Formula, Symmetry, Theory, Result
Ba2STe, #160, AM05, volume of the conventional unit cell (hexagonal axes) 443.5 Å³; number of atoms in the cell 12
AuAgK2Se2, #38, LDA, volume of the conventional unit cell 304.3 Å³; number of formula units Z 2
CuPd7, #225, SevenNet-0 (machine-learned potential), conventional cell volume (Z = 4) 482.4 Å³; volume per atom 15.07 Å³
CdCu2SiS4, #7, r²SCAN, cell volume V 306.7 Å³; number of formula units Z 2
AlTa2Hf2C3, #194, r²SCAN, unit cell volume 215.0 Å³; number of formula units Z 2
AgRh5Sc6, #71, r²SCAN, volume of the conventional unit cell 409.4 Å³; number of atoms in the cell 24
In2BaTe4, #66, r²SCAN, unit cell volume (Z = 4) 1093 Å³
ZnCdSrAs2, #156, PET-OMAD-S (machine-learned potential), unit cell volume (5 atoms) 117.8 Å³
Al4NAs2Bi, #82, PBEsol, unit cell volume (Z = 2) 328.7 Å³; volume per atom 20.55 Å³
KMo4S8, P-1, r²SCAN+rVV10, unit cell volume (13 atoms) 290.4 Å³
Zn2Ag3La, #191, r²SCAN, cell volume V (6 atoms) 119.8 Å³
InTcFe2, #129, r²SCAN, conventional cell volume 119.8 Å³; number of atoms in the cell 8
rutile MgF2, #136, r²SCAN+D3(BJ), cell volume V (Z = 2) 64.40 Å³; volume per atom 10.73 Å³
Zn3CdSe2STe, #8, Stillinger-Weber (force field), cell volume V 394.7 Å³; number of formula units Z 2; volume per atom 24.67 Å³
CdBi2S4, R-3m, HSE06+D3(BJ), cell volume (hexagonal axes) 486.4 Å³; number of formula units Z 3; volume per atom 23.16 Å³
Mn5Fe5Ga2, C2/m, r²SCAN, volume of the unit cell 313.0 Å³; number of atoms in the cell 24; volume per atom 13.04 Å³
AlHfGe, #63, LDA, volume of the unit cell (12 atoms) 205.3 Å³
Ga2InAuLa, #5, r²SCAN, unit cell volume 221.4 Å³; number of atoms in the cell 10
ZnAuPt2Sr4, #187, PBEsol, conventional cell volume 265.2 Å³; number of formula units Z 1
MnInO3, R3, r²SCAN+U, unit cell volume (hexagonal axes) 341.1 Å³; number of formula units Z 6; volume per atom 11.37 Å³
Zr3Cd, #139, PBEsol, unit-cell volume 169.2 Å³; number of formula units Z 2
HfTi5C6, P-3m1, r²SCAN, unit cell volume 126.5 Å³; number of formula units Z 1; volume per atom 10.54 Å³
CuIr2Sr2Si3, #38, r²SCAN, unit cell volume (16 atoms) 302.6 Å³; volume per atom 18.91 Å³
InCu2Sc3, #123, r²SCAN, cell volume (6 atoms) 113.0 Å³; volume per atom 18.83 Å³
TcLaPO, #129, PBEsol, volume of the unit cell 137.9 Å³; number of formula units Z 2
Pt2CoNiGe2, P-4m2, PBEsol, cell volume V (6 atoms) 79.84 Å³
Ni7SiAs2, #139, PBEsol, volume of the conventional unit cell (20 atoms) 239.5 Å³; volume per atom 11.97 Å³
Al4CS4, #36, r²SCAN, volume of the conventional unit cell 712.1 Å³; number of atoms in the cell 36
wüstite (FeO), -, PET-OMat-S (machine-learned potential), unit cell volume (Z = 4) 84.76 Å³
wurtzite ZnSe, #186, SevenNet-0 (machine-learned potential), cell volume V (4 atoms) 94.80 Å³
Ga4SeSTe4, P1, GAM, unit cell volume 326.3 Å³; number of formula units Z 1
V3NaN4, #164, r²SCAN, unit-cell volume 75.12 Å³; number of formula units Z 1